crystal	symmetry	functional	average atomic basin volume of cesium from Bader analysis [Å^3]	average atomic basin volume of thallium from Bader analysis [Å^3]	average atomic basin volume of indium from Bader analysis [Å^3]	average atomic basin volume of chlorine from Bader analysis [Å^3]
monoclinic Cs2TlInCl4 (cesium thallium indium chloride)	P2/m	r²SCAN+rVV10	38.9	33.4	32.7	36.0